First-principles data

Within MACE-MPA-0 (machine-learned potential), O2Ti-II is found to have a unit cell volume (Z = 4) of 126.9 Å³. Within PBEsol, rhombohedral Ga3In2N4Sb (R3m) is found to have a unit cell volume (hexagonal axes, Z = 3) of 478.9 Å³. tetragonal Ag2Zr (I4/mmm) was studied in r2SCAN, where its unit cell volume equals 113.3 Å³ and its number of atoms in the cell equals 6. tetragonal Au2Cr3Ir2 (I4/mmm) was studied in PBEsol, where its unit cell volume equals 196.7 Å³, its number of atoms in the cell equals 14 and its volume per atom equals 14.05 Å³. Within r2SCAN+rVV10, monoclinic Cl8KNaSc2 (P2/m) is found to have a unit cell volume of 313.8 Å³ and a number of formula units Z of 1. orthorhombic CoLiO4Sn (Imma) was studied in PBE+U, where its unit cell volume equals 308.8 Å³ and its number of formula units Z equals 4. NiAl (Pnma) was studied in PET-OMat-S (machine-learned potential), where its unit cell volume (8 atoms) equals 97.86 Å³. rhombohedral Al2Ga2NP3 (R3m) was studied in GFN1-xTB (tight binding), where its unit cell volume (hexagonal axes, Z = 3) equals 473.0 Å³ and its volume per atom equals 19.71 Å³. Within r2SCAN+rVV10, monoclinic S5Sc2Zn2 (P2_1/c) is found to have a unit cell volume (18 atoms) of 353.0 Å³. rock-salt CdTe was studied in r2SCAN, where its unit cell volume equals 224.8 Å³ and its number of formula units Z equals 4. monoclinic Ni5Sn3 (C2/c) was studied in r2SCAN, where its unit cell volume equals 457.9 Å³, its number of formula units Z equals 4 and its volume per atom equals 14.31 Å³. Within MACE-MPA-0 (machine-learned potential), cubic Cu6MnO8 (Fm-3m) is found to have a unit cell volume of 596.7 Å³, a number of formula units Z of 4 and a volume per atom of 9.946 Å³. Within r2SCAN+rVV10, monoclinic C17H20Br2O (P2_1) is found to have a unit cell volume of 774.4 Å³, a number of atoms in the cell of 80 and a volume per atom of 9.680 Å³. monoclinic Ge6HfTaTi (P2) was studied in PBEsol, where its unit cell volume (Z = 1) equals 145.2 Å³ and its volume per atom equals 16.13 Å³. Within r2SCAN+rVV10, monoclinic Cu2Se (C2/m) is found to have a unit cell volume (12 atoms) of 195.2 Å³. orthorhombic NiO5Ti2 (Cmcm) was studied in r2SCAN+U, where its unit cell volume (Z = 4) equals 362.9 Å³.